First-principles data

Cs2SiO2(OH)2 (space group C2/c)
functional: r2SCAN meta-GGA
magnetic moment: 0.00 μB per formula unit

Mn2BrI5 (space group Amm2)
functional: rev-vdW-DF2
remark: another spin order may be lower
net moment: 7.99 μB per formula unit